First-principles data

We ran DFT-r2SCAN on Ca<sub>2</sub>Rh<sub>3</sub>Ir (R-3m) and found that its volume is 17.6 Å³/atom.